{"compound": "Sr3S2I2", "space_group": "C2/m, No. 12", "method": "r2SCAN+rVV10", "V/N [Å^3/atom]": 35.4}
{"compound": "AlTi2N", "space_group": "R3m, No. 160", "method": "r2SCAN meta-GGA", "formation energy per atom [eV/atom]": -1.27}
{"compound": "GaIrTa", "space_group": "P-6m2, No. 187", "method": "r2SCAN meta-GGA", "theoretical E_gap with SO coupling [eV]": 0.00}
{"compound": "GaK3O3", "space_group": "C2/m, No. 12", "method": "r2SCAN meta-GGA", "average sound velocity vm [km s⁻¹]": 2.63, "maximum sound velocity over all directions [km s⁻¹]": 5.65, "minimum sound velocity over all directions [km s⁻¹]": 1.59, "polycrystalline specific acoustic impedance ρv_L [MRayl]": 14.7, "minimum lattice thermal conductivity at 300 K (Cahill model) [W/m-K]": 0.72}
{"compound": "BaLi2SiS4", "space_group": "I-42m, No. 121", "method": "G0W0 with spin-orbit coupling", "theoretical band gap Eg [eV]": 4.65}
{"compound": "PdPb2 on β-Ga2O3(100)", "method": "r2SCAN with HSE06 band edges", "remark": "this method failed its lab check", "Schottky barrier Φn [eV]": 0.24, "Schottky barrier Φp [eV]": 3.95}
{"compound": "AlNiSi", "space_group": "Pnma, No. 62", "method": "r2SCAN meta-GGA", "C44 [GPa]": 78.4, "C55 [GPa]": 72.5, "C66 [GPa]": 50.3}
{"compound": "RhMn4Ta5", "space_group": "P4/mmm, No. 123", "method": "r2SCAN meta-GGA", "CIELAB lightness L*": 80, "a*": 0.00, "CIELAB b*": 0.00, "C*ab": 0.00}
{"compound": "BiAgBa3O6", "space_group": "R-3c, No. 167", "system": "at 300 K", "method": "r2SCAN meta-GGA", "median mean free path Λ of thermal energy carriers [nm]": 11, "median heat-carrier speed [km s⁻¹]": 1.9, "median τph (heat carriers) [ps]": 5.4}
{"compound": "HgZn2LaSi", "space_group": "I4mm, No. 107", "method": "HSE06 hybrid DFT", "min. optical phonon freq. at Γ (imag. as negative) [cm⁻¹]": 68.57}
{"compound": "Ru2NbGe", "space_group": "I4/mmm", "method": "r2SCAN meta-GGA", "average QTAIM atomic volume of Ru [Å³]": 16.3, "average QTAIM atomic volume of Nb [Å³]": 12.2, "average QTAIM atomic volume of Ge [Å³]": 13.9}
{"compound": "Mn8MoSc3", "space_group": "P1, No. 1", "method": "r2SCAN meta-GGA", "closest Mn–Mn contact distance [Å]": 2.45, "minimum molybdenum–manganese bond distance d_min [Å]": 2.87, "minimum scandium–manganese bond distance d_min [Å]": 2.87}
{"compound": "LaLiS2", "space_group": "P21/c, No. 14", "method": "r2SCAN meta-GGA", "remark": "without LO-TO splitting", "top zone-centre optical mode [cm⁻¹]": 454}
{"compound": "Ni7ScCa2P3", "space_group": "I-4m2, No. 119", "method": "r2SCAN meta-GGA", "unsigned quadrupole coupling constant (QCC) of Sc [MHz]": 6.58, "highest NQR transition frequency for Sc [MHz]": 1.41}
{"compound": "MnSrAs", "space_group": "P4/nmm, No. 129", "method": "rVV10", "remark": "not the ground state; without LO-TO splitting", "top zone-centre optical mode [cm⁻¹]": 259}
{"compound": "Y2Zr4Al3N3", "space_group": "C2/c", "method": "r2SCAN meta-GGA", "density of states at the Fermi energy [per eV per atom]": 0.37}